Cl on S's site in LaS2 (Pnma) (site 8d at 0.13 0.57 0.24, in the growth that favours it most) was studied in r2SCAN with HSE06 band edges, where its formation energy with Fermi level at valence band top (charge +1) equals -0.14 eV and its formation energy with Fermi level at valence band top (charge 0) equals 1.14 eV.
A vacant arsenic site in As2Se2S (C2/m, No. 12) (Wyckoff position 4i (0.11, 0, 0.42), at the chemical potential limit that most favours the defect) was studied in r2SCAN+rVV10 with HSE06 band edges (remark: further charges may be stable), where its formation energy with Fermi level at valence band top (charge +1) equals 0.19 eV, its formation energy with Fermi level at valence band top (charge 0) equals 0.98 eV, its formation energy with Fermi level at valence band top (charge -1) equals 1.14 eV and its formation energy with Fermi level at valence band top (charge -3) equals 1.91 eV.